First-principles data

[r2SCAN] La₆CoGa₂ [#189]: Re ε_r at 633 nm wavelength = -9.2, ε_2 at 633 nm = 26
[r2SCAN] La₇Ni₃ [#186]: Re ε_r at 633 nm wavelength = -9.1, ε_2 at 633 nm = 21